Simulation summary

Compound  Space group  Method  Remark  Result
AlRhO3  C2/m  r²SCAN  -  cell volume (20 atoms) 211.0 Å³; volume per atom 10.55 Å³
GeSiO4  C2221  DFT-LDA  -  cell volume 317.0 Å³; number of atoms in the cell 24
AgI  P63mc  r2SCAN+rVV10  -  cell volume 254.3 Å³; number of formula units Z 4; volume per atom 31.79 Å³
La2AsO2  P-1  r²SCAN  -  cell volume (Z = 2) 225.0 Å³
Au  -  DFT-LDA  -  cell volume (4 atoms) 66.10 Å³
AgGaSe2  Pmn21  GGA-PBEsol  -  cell volume 197.1 Å³; number of atoms in the cell 8; volume per atom 24.63 Å³
NbAg3  Fm-3m  WC  -  cell volume 270.7 Å³; number of formula units Z 4
Mn2SSe  P3m1  GGA-PBE  not the ground state  cell volume 98.29 Å³; number of formula units Z 1
SnSi3  Fmm2  DFT-LDA  -  cell volume 380.4 Å³; number of atoms in the cell 16; volume per atom 23.77 Å³
Na5O2Cl  R3m  r2SCAN+rVV10  -  cell volume (hexagonal axes, 24 atoms) 392.4 Å³; volume per atom 16.35 Å³
parageorgbokiite (Cu5O2(SeO3)2Cl2)  -  r²SCAN  -  cell volume (34 atoms) 464.1 Å³
W3TaSi5  Cm  r²SCAN  -  cell volume 260.2 Å³; number of atoms in the cell 18
YInSc4N6  Cmmm  PET-MAD-S 1.6 (machine-learned potential)  -  cell volume (Z = 2) 291.7 Å³
SnPdTe3S  Cm  r2SCAN+D3(BJ)  doubtful  cell volume 303.2 Å³; number of atoms in the cell 12
CrVO(PO4)  C2/c  r2SCAN+U  -  cell volume (Z = 4) 352.0 Å³
Pb3SeTe2  I4/mmm  GGA-PBEsol  -  cell volume (12 atoms) 379.5 Å³
ScNi2Al  Fm-3m  MACE-MPA-0 (machine-learned potential)  -  cell volume (Z = 4) 222.3 Å³; volume per atom 13.90 Å³
Sc3Zn4Si2  P-62m  r2SCAN+SOC  -  cell volume (Z = 1) 147.7 Å³
vacancy-ordered double perovskite Rb2PtCl6  Fm-3m  r²SCAN  -  cell volume 992.4 Å³; number of formula units Z 4; volume per atom 27.57 Å³
CsVWO6  Imma  r²SCAN  -  cell volume 513.7 Å³; number of atoms in the cell 36
Pd5CuSn2  Pmm2  PET-OMat-S (machine-learned potential)  -  cell volume (8 atoms) 128.8 Å³
LiNbBr6  R-3  r2SCAN+D4  -  cell volume (hexagonal axes) 669.1 Å³; number of atoms in the cell 24
CuO  P42/mmc  DFT-LDA  -  cell volume (4 atoms) 41.35 Å³
PtCu  Pm-3m  mBEEF  -  cell volume (Z = 1) 25.97 Å³; volume per atom 12.98 Å³